## HfTiWGe6 (space group P2), neutral Ti-on-W antisite defect, 36-atom simulation cell
DFT-PBEsol results
density of states within about 0.4 eV of the Fermi level: 0.323 states/eV per atom

## GaCmTeO6 (space group P-31c)
DFT-HSE06 results
calculated band gap: 4.57 eV